[r²SCAN] CaAu4Al2 (I4/mmm, tetragonal): volume of the unit cell = 255.4 Å³, number of formula units Z = 2
[GGA-PBEsol] CdHgSSe (P3m1): volume of the unit cell = 107.5 Å³, number of atoms in the cell = 4